Simulation summary

compound	symmetry	system	theory	result
Gd2O2(CO3)	Cmcm	-	r²SCAN	avg. spin mag. moment per Gd (own + induced) 7 μB
SrAs	No. 189	phosphorus substituting for arsenic, 2e site at (0, 0, 0.3), most favorable growth conditions for the defect	r2SCAN+rVV10 with HSE06 band edges	defect formation energy at the valence band maximum (q = 0) 0.07 eV; defect formation energy at the valence band maximum (q = -1) 1.12 eV